I2Br [C2]; MACE-MPA-0+D3(BJ) (machine-learned potential); volume of the conventional unit cell (Z = 4) 493.9 Å³; volume per atom 41.16 Å³